With r2SCAN meta-GGA, we obtain for LiCuAg3Zn4 [No. 44] a volume of the conventional unit cell of 264.2 Å³ and a number of formula units Z of 2.
Calculations on Sn3O4 [P21/c] with r²SCAN+rVV10 yield a conventional cell volume (Z = 2) of 226.1 Å³ and a volume per atom of 16.15 Å³.
With DFT (PBE), we obtain for Cs5I4Cl [No. 166] a cell volume (hexagonal axes) of 1708 Å³ and a number of atoms in the cell of 30.
Calculations on MnAl2 [P4/mmm] with DFT-LDA yield a volume of the unit cell (Z = 1) of 45.12 Å³.
Calculations on Ba2TiSnO6 [No. 225] with TPSS yield a unit cell volume of 543.2 Å³ and a number of formula units Z of 4.
Calculations on SrZn2GeSi [Fmm2] with r²SCAN+SOC yield a volume of the conventional unit cell (20 atoms) of 391.6 Å³.
With r²SCAN+rVV10, we obtain for Si4C4F [P-3m1] a cell volume (Z = 2) of 191.7 Å³ and a volume per atom of 10.65 Å³.
With PET-MAD-S 1.6 (machine-learned potential), we obtain for zincblende CuO a unit-cell volume of 89.21 Å³, a number of atoms in the cell of 8 and a volume per atom of 11.15 Å³.
With r2SCAN meta-GGA, we obtain for U4Tc7Ge6 [No. 229] a unit cell volume of 576.0 Å³ and a number of atoms in the cell of 34.
Calculations on MoN [No. 194] with HSE12s yield a unit cell volume (Z = 4) of 77.43 Å³ and a volume per atom of 9.679 Å³.
Calculations on Nb2O3 [No. 148] with r²SCAN+D3(BJ)-ATM yield a unit cell volume (hexagonal axes, Z = 12) of 813.3 Å³ and a volume per atom of 13.56 Å³.
With HSE06 hybrid DFT, we obtain for Zn3BiI3 [Pm] a conventional cell volume (7 atoms) of 256.4 Å³ and a volume per atom of 36.63 Å³.
Calculations on Hf2Mn2Al [No. 127] with r2SCAN meta-GGA yield a unit cell volume (10 atoms) of 174.1 Å³ and a volume per atom of 17.41 Å³.
With r²SCAN+U, we obtain for BaYFe4O7 [P21] a volume of the conventional unit cell of 361.7 Å³ and a number of formula units Z of 2.
With r2SCAN meta-GGA, we obtain for Y2TiN2 [No. 62] a volume of the unit cell of 314.6 Å³ and a number of formula units Z of 4.
Calculations on SrCa2O3 [No. 71] with r2SCAN meta-GGA yield a volume of the conventional unit cell (12 atoms) of 179.2 Å³.
Calculations on Al4AsP3 [No. 215] with LAK yield a unit cell volume of 171.3 Å³ and a number of atoms in the cell of 8.
With rSCAN, we obtain for CrZrCN [No. 160] (remark: not the ground state) a cell volume (hexagonal axes, Z = 3) of 130.4 Å³ and a volume per atom of 10.87 Å³.
With DFT-LDA, we obtain for Pb2MgSSe2 [No. 44] a unit cell volume of 288.8 Å³ and a number of atoms in the cell of 12.
With r2SCAN meta-GGA, we obtain for AgCd2AlTe4 [No. 121] a unit-cell volume of 526.9 Å³, a number of formula units Z of 2 and a volume per atom of 32.93 Å³.
Calculations on NiRu3Al3 [No. 8] with PET-OMat-S (machine-learned potential) yield a cell volume V of 186.6 Å³ and a number of formula units Z of 2.
Calculations on TiAu6Ag [No. 12] with SevenNet-l3i5 (machine-learned potential) yield a conventional cell volume of 283.7 Å³ and a number of formula units Z of 2.
With MACE-MPA-0 (machine-learned potential), we obtain for tetragonal SrSnO3 [No. 140] a cell volume V (20 atoms) of 274.3 Å³.
Calculations on Rb2Tl2PtO6 [C2/m] with r2SCAN meta-GGA yield a volume of the unit cell of 375.1 Å³ and a number of atoms in the cell of 22.
Calculations on VCu2Bi [No. 139] with r²SCAN+rVV10 yield a unit cell volume of 278.2 Å³ and a number of atoms in the cell of 16.
With HSE06 hybrid DFT, we obtain for WAlSe4 [Cmmm] a conventional cell volume (Z = 2) of 268.6 Å³.
With DFT-LDA, we obtain for cubic BaTiO3 a unit-cell volume (5 atoms) of 61.46 Å³.
With r2SCAN meta-GGA, we obtain for rocksalt KI a unit cell volume (8 atoms) of 353.8 Å³ and a volume per atom of 44.23 Å³.
With PBEsol+D3(BJ), we obtain for zinc-blende ZnS [F-43m] a volume of the unit cell (8 atoms) of 149.8 Å³.
With r²SCAN+rVV10, we obtain for Ag2SnCl6 [No. 163] a conventional cell volume (Z = 2) of 436.3 Å³.
With r²SCAN+rVV10, we obtain for HgAlSiSb3 [No. 6] a volume of the conventional unit cell of 2002 Å³, a number of atoms in the cell of 72 and a volume per atom of 27.80 Å³.
With DFT (PBEsol), we obtain for TiWCN [Pmn21] a unit cell volume (Z = 2) of 79.73 Å³.